DFT results

| Compound | Symmetry | Functional | Calculated E_gap [eV] |
|---|---|---|---|
| KBiCl6 | R-3m | evGW@r2SCAN | 3.86 |